Computed values

CaAuSb [No. 194] by PBEsol → C44 19.78 GPa, ν (Hill average) 0.292, longitudinal acoustic velocity (polycrystalline average) 3.484 km s⁻¹, vt (polycrystal) 1.889 km s⁻¹, Debye temperature from elastic constants 215.2 K
hexagonal CdTe by PET-OMAD-S (machine-learned potential) → C44 11.52 GPa, ν (Hill average) 0.354, longitudinal acoustic velocity (polycrystalline average) 3.153 km s⁻¹, vt (polycrystal) 1.498 km s⁻¹, Debye temperature from elastic constants 154.5 K; vs experiment: CdTe (F-43m): Poisson's ratio = 0.4; CdTe (zincblende, F-43m): longitudinal speed of sound = 3.4 km/s (300 K), transverse speed of sound = 1.7 km/s (300 K), Debye temperature = 160 K (calorimetric, low-temperature limit)
TaMo [No. 221] by PBE → C44 62.19 GPa, ν (Hill average) 0.346, longitudinal acoustic velocity (polycrystalline average) 4.947 km s⁻¹, vt (polycrystal) 2.400 km s⁻¹, Debye temperature from elastic constants 313.7 K
Mo2AsN [No. 187] by PET-OMAD-S (machine-learned potential) → C44 121.2 GPa, ν (Hill average) 0.293, longitudinal acoustic velocity (polycrystalline average) 6.716 km s⁻¹, vt (polycrystal) 3.635 km s⁻¹, Debye temperature from elastic constants 518.7 K
MoAl2 [No. 191] by PET-OMat-S (machine-learned potential) → C44 52.98 GPa, ν (Hill average) 0.292, longitudinal acoustic velocity (polycrystalline average) 6.681 km s⁻¹, vt (polycrystal) 3.620 km s⁻¹, Debye temperature from elastic constants 485.6 K
IrCu [P4/mmm] by MACE-MPA-0 (machine-learned potential) → C44 110.7 GPa, ν (Hill average) 0.363, longitudinal acoustic velocity (polycrystalline average) 4.369 km s⁻¹, vt (polycrystal) 2.027 km s⁻¹, Debye temperature from elastic constants 286.9 K
RbS2 [No. 139] by PBE+D3 → C44 -9.10 GPa
FeCoPdNi [No. 160] by EAM (force field) → C44 44.91 GPa, Γ-point frequency of the computational cell's topmost phonon branch 283.6 cm-1
TiMoN2 [No. 187] by SevenNet-l3i5 (machine-learned potential) → C44 48.29 GPa, ν (Hill average) 0.393, longitudinal acoustic velocity (polycrystalline average) 7.407 km s⁻¹, vt (polycrystal) 3.111 km s⁻¹, Debye temperature from elastic constants 485.1 K
PbAs2O6 [No. 162] by PBEsol → C44 46.01 GPa, ν (Hill average) 0.296, longitudinal acoustic velocity (polycrystalline average) 5.567 km s⁻¹, vt (polycrystal) 2.994 km s⁻¹, Debye temperature from elastic constants 425.7 K
ScSe [Fm-3m], on the lattice of ScS by AM05 → C44 24.78 GPa, ν (Hill average) 0.326
Al3NP2 [P3m1] by PBEsol → C44 41.91 GPa, ν (Hill average) 0.299, HV (empirical estimate) 7.164 GPa, longitudinal acoustic velocity (polycrystalline average) 8.014 km s⁻¹, vt (polycrystal) 4.289 km s⁻¹, Debye temperature from elastic constants 556.4 K